formula; space group; functional; real relative permittivity (n² − k²) at 633 nm; imaginary dielectric function ε2(633 nm)
LaMgAu₄Sn₂; #166; r2SCAN; -6.4; 21
Ti₃NbC₂As₂; #156; r2SCAN; 3.4; 18
ScHfZn2; P4/mmm; r2SCAN; 3.7; 21
ScNiAs; #186; r2SCAN; 17; 22
LaMgGa₃; #119; r2SCAN; 2.9; 26
In₅Ga₃; #65; r2SCAN; -46; 15
Y₃Ga₄Ge₂; #12; r2SCAN; 5.3; 24
Mo₂Co₃Ir₃; #187; r2SCAN; 13; 51